Calculated properties

At the r2SCAN+rVV10 level, Ca$_3$Au$_4$P$_4$ [No. 164] shows an E$_f$ of -0.77 eV atom⁻¹.

According to DFT-r2SCAN, Pt$_5$TlSb [No. 123] has an E$_f$ of -0.19 eV atom⁻¹.

At the DFT-r2SCAN level, Y$_2$MgO$_4$ [No. 227] shows an E$_f$ of -3.43 eV atom⁻¹.

At the DFT-PBEsol level, Nb$_4$RuSb$_4$ [No. 87] shows an E$_f$ of -0.25 eV atom⁻¹.

At the PET-OMat-S (machine-learned potential) level, CaCu$_5$ [No. 191] shows an E$_f$ of -0.13 eV atom⁻¹.

At the DFT (LDA) level, TaHfC2 [P-3m1] shows an E$_f$ of -0.40 eV atom⁻¹.

According to r2SCAN+U, Mn$_2$CrO$_4$ [No. 74] has an E$_f$ of -2.18 eV atom⁻¹.

According to DFT-PBEsol, zirconium orthosilicate [No. 141] has an E$_f$ of -3.26 eV atom⁻¹. As measured, ZrSiO4 (I41/amd) has a formation enthalpy of -2033.4 kJ/mol, or -3.5125 eV/atom (zircon).